Rb₂Th₂Te₅ (space group Cmce) by r2SCAN+rVV10 => modulus of rigidity (G) 15 GPa, Young's modulus (Y) 39 GPa
Ti₅FeCo₆ (space group Immm) by r2SCAN => modulus of rigidity (G) 94.8 GPa, Young's modulus (Y) 239 GPa, Poisson's coefficient ν 0.26, density ρ 6.90 g/cm^3, bulk modulus −V(∂P/∂V) 167 GPa, universal elastic anisotropy index 0.04
HfSeS (space group P3m1) by r2SCAN+rVV10 => modulus of rigidity (G) 25.8 GPa, Young's modulus (Y) 62.7 GPa, Poisson's coefficient ν 0.22, density ρ 6.74 g/cm^3, bulk modulus −V(∂P/∂V) 28.8 GPa, universal elastic anisotropy index 4.7
Ba2SnS4 (space group P21/c) by r2SCAN+rVV10 => modulus of rigidity (G) 14.0 GPa, Young's modulus (Y) 37.4 GPa, Poisson's coefficient ν 0.34, density ρ 4.31 g/cm^3, bulk modulus −V(∂P/∂V) 38.2 GPa, universal elastic anisotropy index 2.4; vs expt.: density 4.09 g/cm³ (α, monoclinic, directly measured density)
CsDyGeI₆ (space group P312) by r2SCAN+rVV10 => modulus of rigidity (G) 3.8 GPa, Young's modulus (Y) 10.3 GPa, Poisson's coefficient ν 0.34, density ρ 4.31 g/cm^3, bulk modulus −V(∂P/∂V) 8.6 GPa, universal elastic anisotropy index 4.5
Nb2Fe3Co (space group P63/mmc) by r2SCAN => modulus of rigidity (G) 80.2 GPa, Young's modulus (Y) 206 GPa, Poisson's coefficient ν 0.28, density ρ 8.40 g/cm^3, bulk modulus −V(∂P/∂V) 159 GPa, universal elastic anisotropy index 0.11
BaSrRhCu (space group R3m) by r2SCAN+rVV10 => modulus of rigidity (G) 9.7 GPa, Young's modulus (Y) 25.8 GPa, Poisson's coefficient ν 0.33, density ρ 5.02 g/cm^3, bulk modulus −V(∂P/∂V) 23.0 GPa, universal elastic anisotropy index 6.5
PrRhSn (space group P6̄2m) by r2SCAN => modulus of rigidity (G) 34.4 GPa, Young's modulus (Y) 93.1 GPa, Poisson's coefficient ν 0.35, density ρ 8.89 g/cm^3, bulk modulus −V(∂P/∂V) 105 GPa, universal elastic anisotropy index 0.47